Calculated properties

crystal  space group  theory  result
NiRhPtSn  F-43m  r2SCAN  interband ε2 (0.5 eV) 55; interband ε2 (0.75 eV) 40; interband ε2 (1 eV) 28; interband ε2 (1.25 eV) 23; interband ε2 (1.5 eV) 16; interband ε2 (2 eV) 18
Y2ScPd3  P-3m1  r2SCAN  interband ε2 (0.5 eV) 14; interband ε2 (0.75 eV) 5.5; interband ε2 (1 eV) 7.1; interband ε2 (1.25 eV) 14; interband ε2 (1.5 eV) 13; interband ε2 (2 eV) 7.2
MgIr2Ga3  Cmmm  r2SCAN  interband ε2 (3 eV) 4.8; interband ε2 (5 eV) 12
Pd8Pt2Sb  C2/m  r2SCAN  interband ε2 (0.5 eV) 145; interband ε2 (0.75 eV) 83; interband ε2 (1 eV) 55; interband ε2 (1.25 eV) 39; interband ε2 (1.5 eV) 30; interband ε2 (2 eV) 20
HfRh7As2  I4/mmm  r2SCAN  interband ε2 (0.5 eV) 57; interband ε2 (0.75 eV) 52; interband ε2 (1 eV) 41; interband ε2 (1.25 eV) 33; interband ε2 (1.5 eV) 31; interband ε2 (2 eV) 26
Ca2GaSn4  I4/mmm  r2SCAN  interband ε2 (3 eV) 6.0; interband ε2 (5 eV) 5.4
CaTi2Ir3  P4/mmm  r2SCAN  interband ε2 (0.5 eV) 43; interband ε2 (0.75 eV) 32; interband ε2 (1 eV) 26; interband ε2 (1.25 eV) 25; interband ε2 (1.5 eV) 26; interband ε2 (2 eV) 25
CaCu2AgAs2  P-3m1  r2SCAN  interband ε2 (3 eV) 14; interband ε2 (5 eV) 8.3
Ga  Cmce  r2SCAN  interband ε2 (0.5 eV) 45; interband ε2 (0.75 eV) 36; interband ε2 (1 eV) 34; interband ε2 (1.25 eV) 35; interband ε2 (1.5 eV) 35; interband ε2 (2 eV) 33
Ca2Zn3Al5  P-4m2  r2SCAN  interband ε2 (3 eV) 19; interband ε2 (5 eV) 4.5
MgPdAuSn  F-43m  r2SCAN  interband ε2 (3 eV) 11; interband ε2 (5 eV) 5.6
BaPd4F12  Im-3m  r2SCAN  interband ε2 (3 eV) 1.0; interband ε2 (5 eV) 0.80
YMnRu  Imma  r2SCAN  interband ε2 (0.5 eV) 75; interband ε2 (0.75 eV) 51; interband ε2 (1 eV) 39; interband ε2 (1.25 eV) 33; interband ε2 (1.5 eV) 30; interband ε2 (2 eV) 21
Sr2PdSn3  Cm  r2SCAN  interband ε2 (3 eV) 13; interband ε2 (5 eV) 5.5
RhAuBi4  P4/mmm  r2SCAN+rVV10  interband ε2 (3 eV) 15; interband ε2 (5 eV) 6.9
PtAgAu2  Cm  r2SCAN  interband ε2 (0.5 eV) 60; interband ε2 (0.75 eV) 23; interband ε2 (1 eV) 20; interband ε2 (1.25 eV) 22; interband ε2 (1.5 eV) 19; interband ε2 (2 eV) 14
Ti4AgGaC2  P63/mmc  r2SCAN  interband ε2 (3 eV) 11; interband ε2 (5 eV) 11